Calculated properties

[r²SCAN+rVV10] Si2S5 (space group Cmcm): volume = 25.6 Å³/atom
[r2SCAN] Rb3AgNp2O9 (space group P-3m1): number of electrons in occupied 4p states per Rb atom = 5.9, band center ε_4p − E_VBM of occupied Rb states = -9.39 eV, number of electrons in occupied 4d states per Ag atom = 9.8, band center ε_4d − E_VBM of occupied Ag states = -1.68 eV, number of electrons in occupied 6d states per Np atom = 1.8, band center ε_6d − E_VBM of occupied Np states = -3.85 eV